DFT results

When wurtz-stannite Ag2CdSiS4 is calculated with r2SCAN, the upper bound on the polarization switching barrier is 231 meV atom⁻¹, the upper bound on the polar well depth is 231 meV atom⁻¹, the upper bound on the ideal switching field is 56.0 MV/cm and the E_nonpolar − E_polar is 231 meV atom⁻¹.